Calculated properties

1. YbMnSi (Pnma): r2SCAN meta-GGA elastic constant (C11) 147 GPa, elastic constant (C12) 29.8 GPa, elastic constant (C13) 35.7 GPa, elastic constant (C22) 133 GPa, elastic constant (C23) 52.3 GPa, elastic constant (C33) 97.9 GPa
2. BaCrAsO$_{6}$ (P312): r²SCAN+U and HSE06 elastic constant (C11) 244 GPa, elastic constant (C12) 120 GPa, elastic constant (C13) 54.4 GPa, elastic constant (C33) 127 GPa, elastic constant (C44) 35.9 GPa, elastic constant (C15) -22.2 GPa
3. CaAl$_{2}$F$_{8}$ (C2/c): r2SCAN meta-GGA elastic constant (C11) 141 GPa, elastic constant (C12) 56.3 GPa, elastic constant (C13) 39.7 GPa, elastic constant (C22) 99.1 GPa, elastic constant (C23) 37.8 GPa, elastic constant (C33) 70.3 GPa
4. CaTi$_{2}$O$_{4}$ (Cmcm): r²SCAN+U elastic constant (C11) 283 GPa, elastic constant (C12) 132 GPa, elastic constant (C13) 99.9 GPa, elastic constant (C22) 274 GPa, elastic constant (C23) 122 GPa, elastic constant (C33) 323 GPa